At the DFT (r2SCAN) level, ZnGa<sub>14</sub>Sn [P4/mmm] shows a cell volume per atom of 18.4 Å3/atom.
According to DFT (r2SCAN), AlB2-type YB<sub>2</sub> has a density of states within about 0.4 eV of the Fermi energy of 0.294 states/eV per atom, a Voigt–Reuss–Hill shear modulus of 157.0 GPa, an isotropic Young's modulus in the Voigt–Reuss–Hill (VRH) scheme of 358.8 GPa, a second-order elastic constant C<sub>11</sub> of 367.8 GPa, a second-order elastic constant C<sub>12</sub> of 50.80 GPa and a second-order elastic constant C<sub>13</sub> of 78.17 GPa.